First-principles data

## orthorhombic neodymium uranium selenide (Nd₂USe₅) [Pnma, No. 62]
r²SCAN+rVV10 results
bulk over shear modulus: 1.93
longitudinal sound speed: 3.95 km/s
transverse sound speed: 2.19 km/s
mean sound speed: 2.43 km/s
Debye temperature: 246 K
minimum lattice thermal conductivity: 0.53 W/(m K)

## tetragonal scandium hafnium silicide (Sc₂HfSi₂) [P4/mbm, No. 127]
DFT (r2SCAN) results
remark: metallic, and in good metals electrons carry most of the heat
bulk over shear modulus: 1.50
longitudinal sound speed: 5.97 km/s
transverse sound speed: 3.55 km/s
mean sound speed: 3.93 km/s
Debye temperature: 439 K
minimum lattice thermal conductivity: 1.0 W/(m K)

## monoclinic Sr₂CuAu intermetallic [P2₁/m, No. 11]
DFT (r2SCAN) results
remark: metallic, and in good metals electrons carry most of the heat
bulk over shear modulus: 1.99
longitudinal sound speed: 3.10 km/s
transverse sound speed: 1.70 km/s
mean sound speed: 1.89 km/s
Debye temperature: 184 K
minimum lattice thermal conductivity: 0.38 W/(m K)

## orthorhombic Sc₂CrSbO₈ [Cmmm, No. 65]
r²SCAN+U results
bulk over shear modulus: 2.03
longitudinal sound speed: 8.28 km/s
transverse sound speed: 4.52 km/s
mean sound speed: 5.04 km/s
Debye temperature: 669 K
minimum lattice thermal conductivity: 1.9 W/(m K)